DFT results

Within r2SCAN, Th3Si2(201) surface (space group P4/mbm, #127) (outermost layer Si, subsurface Th) is found to have a work function of 3.30 eV.
CaB2C6(010) surface (space group Fmm2, #42) was studied in r2SCAN, where its work function equals 2.46 eV.
AlPtRuTi(110) surface (space group P4mm, #99) (11.1 Å film) was studied in PBEsol, where its work function equals 4.60 eV.
Within r2SCAN, the (111) surface of Mn2VGe (space group Fm-3m) (ending in V over Mn) is found to have a work function of 3.76 eV.
The (100) surface of Ca2Rh2Ga3Sn (space group Cm) (ending in Ca over Sn) was studied in r2SCAN, where its work function equals 2.80 eV.
The (001) surface of Au3Cu2 (space group C2/m) (4.5 Å film) was studied in optB88-vdW (remark: doubtful: the k-mesh, or the interpolation on it, may be too coarse), where its work function equals 5.02 eV.
Within r2SCAN, a (001) thin film of In2PdCa (about 8 Å thick) is found to have a work function of 3.92 eV.
Experimentally, Sn (I41/amd) has a work function of 4.5 eV. Within PBEsol, body-centered tetragonal elemental tin(101) surface (space group I4/mmm, #139) (15.4 Å film) is found to have a work function of 4.01 eV.